First-principles data

## Zr3Hf2Sc3 [Immm]
DFT (r2SCAN) results
44 component of the elastic stiffness tensor in Voigt notation: 44.0 GPa
55 component of the elastic stiffness tensor in Voigt notation: 45.8 GPa
66 component of the elastic stiffness tensor in Voigt notation: 46.7 GPa

## rock-salt HoSb
r2SCAN+rVV10 results
minimum holmium–antimony bond distance d_min: 3.07 Å

## C4H8N10O8 [P-1]
r2SCAN+D3(BJ) results
wavenumber of the lowest-lying optical phonon at the Brillouin zone centre (negative if imaginary): 52.63 cm^-1

## TaMnO4 [P-1]
r2SCAN+U and HSE06 results
ε_inf: 5.10
lattice contribution to the static dielectric constant: 15.8
n: 2.26
Δn: 0.321
sub-bandgap reflectance: 0.149
high-frequency polarizability α∞: 9.14 Å³ per formula unit

## ErH2Cl [P-3m1]
r2SCAN+rVV10 results
mean net atomic charge of Er from Bader analysis: 1.95 e
mean net atomic charge of H from Bader analysis: -0.62 e
mean net atomic charge of Cl from Bader analysis: -0.70 e

## ternary skutterudite Ge3Ir2S3
DFT (r2SCAN) results
bulk-to-shear modulus ratio: 1.53
P-wave velocity VP: 5.59 km/s
sound velocity vT (shear mode): 3.30 km/s
mean sound speed: 3.66 km/s
TD: 415 K
minimum lattice thermal conductivity: 0.98 W/m-K

## MoTi [Pmmn]
hybrid DFT (HSE06) results
DOS within ~0.2 eV of EF: 0.695 states/eV per atom

## monoclinic ZrO2, Sc incorporated on the Zr sublattice complexed with H in an interstitial position
PBE0 results
donor level (+/0) above Ev: 0.77 eV
transition level (0/2−) above Ev: 4.66 eV

## MgBr2 on WSe2
r2SCAN+rVV10 with HSE06 band edges results
remark: this method failed a lab check: barrier for holes
VBO (bottom layer − the top layer): 2.83 eV

## SnHgCu2Se3Te [Cm], -0.5% biaxial strain in the (010) plane
PET-OMAD-S (machine-learned potential) results
remark: without LO-TO splitting
highest-frequency Γ mode without LO–TO splitting: 216 cm^-1

## ZnNi2Co [Pmmm]
DFT (r2SCAN) results
small-sphere absorption in water over the 400–700 nm range: 17 μm²/μm³
small-sphere absorption in water over the 700–1350 nm range: 3.8 μm²/μm³

## Nb5C4N [C2/m]
PBEsol with the coupling to phonons results
Sommerfeld constant γ: 17.62 mJ/(mol K²)

## LiMnH2P2O8 [P21212]
r2SCAN+SOC results
Mn orbital moment for magnetization along the b axis: -0.025 μ_B

## Nb4B2SnSb [P-6m2], on the lattice of Nb4B2SnAs
HISS results
calculated energy gap: 0.00 eV

## LiScSe2 [R-3m]
AM05 results
mean atomic volume: 20.2 Å³/atom

## MgInAlS4 [I-4], holes
HSE06+SOC results
Seebeck coefficient at 900 K and a carrier concentration of 1e+18 cm⁻³: 840 μV/K
Seebeck coefficient at 900 K and a carrier concentration of 1e+19 cm⁻³: 642 μV/K
Seebeck coefficient at 900 K and a carrier concentration of 1e+20 cm⁻³: 443 μV/K
Seebeck coefficient at 900 K and a carrier concentration of 1e+21 cm⁻³: 245 μV/K